First-principles data

SrIn2Sn3 [C2/c]
functional: r2SCAN meta-GGA
hyperbolic bandwidth: 0.00 eV
mean interband ε″ (800–2500 nm): 69

Fe2Co3 [I4/mmm]
functional: r2SCAN meta-GGA
largest atom-resolved magnetic moment: 3.03 Bohr magnetons
μ_0M_s: 2.34 T
magnitude of the spin polarization at the Fermi level: 38 %
energy advantage of parallel spin alignment over the best alternative arrangement: 137 meV per magnetic atom